Calculated properties

Crystal & Space group & Method & Calculated E$_{g}$ (insulating spin channel) [eV] \\
\hline
AgMnO3 & Im-3 & r²SCAN+U & 0.31 \\